First-principles data

Crystal  Symmetry  Functional  Remark  Magnetic moment per formula unit [μB]
Ag11Sb  C2/m  r²SCAN  -  0.00
CrGa2S4  P-3m1  rVV10  another spin order may be lower  3.42